Computed values

We ran MACE-MPA-0+D3(BJ) (machine-learned potential) on Cs3ReO4 [I-42m] (remark: doubtful: it relaxed to a cell whose proportions differ from the given one's by over 8%; without LO-TO splitting) and found that its top optical phonon is 798 cm⁻¹.
We ran DFT (r2SCAN) on Y2Sc4S9 [P-3c1] (remark: without LO-TO splitting) and found that its top optical phonon is 391 cm⁻¹.
We ran r²SCAN+rVV10 on MgGa2I8 [C2/m] (remark: without LO-TO splitting) and found that its top optical phonon is 250 cm⁻¹.
We ran hybrid DFT (HSE06) on SrNiCu2 [R3m] (remark: without LO-TO splitting) and found that its top optical phonon is 236 cm⁻¹.
When In2Al2N3As [Cmm2] (at 1.5 GPa) is calculated with DFT (r2SCAN) (remark: without LO-TO splitting), the top optical phonon is 628 cm⁻¹.
We ran DFT (r2SCAN) on Dion–Jacobson layered perovskite rubidium calcium niobate (remark: has imaginary modes; without LO-TO splitting) and found that its top optical phonon is 938 cm⁻¹.
We ran PET-MAD-S 1.6+D3(BJ) (machine-learned potential) on Li2MgHgF6 [P4/mmm] (remark: without LO-TO splitting) and found that its top optical phonon is 632 cm⁻¹.
When Cu2HgSiSTe3 [Cm] is calculated with SevenNet-0 (machine-learned potential) (remark: without LO-TO splitting), the top optical phonon is 469 cm⁻¹.
When CdZn4Se4Te [R3m] (at 1.5 GPa) is calculated with CHGNet 0.3.0 (machine-learned potential) (remark: without LO-TO splitting), the top optical phonon is 194 cm⁻¹.
When rhenium diboride [R-3m] (-0.8% biaxial strain in the (10-10) plane) is calculated with DFT (r2SCAN) (remark: without LO-TO splitting), the top optical phonon is 896 cm⁻¹.
We ran r²SCAN+U on Mn6OF11 [C2] (remark: without LO-TO splitting) and found that its top optical phonon is 515 cm⁻¹.
We ran DFT (PBEsol) on In6PN4Sb [P3m1] (remark: without LO-TO splitting) and found that its top optical phonon is 549 cm⁻¹.